Cs2YMn3Cl12 (space group R-3m, no. 166) was studied in DFT-HSE06, where its calculated spin-resolved band gap (one channel) equals 5.50 eV.